| Formula | Space group | Case | Method | Formation energy from the elements [eV per atom] |
|---|---|---|---|---|
| RbMn3O6 | C2/m | - | r2SCAN+U | -2.0 |
| Y3Ag4MnS8 | C2/m | - | DFT (r2SCAN) | -1.3 |
| BaYCoMnO5 | Cm | - | r2SCAN+U | -2.6 |
| ScMoO4 | P-1 | without spin polarization | r2SCANh | -2.8 |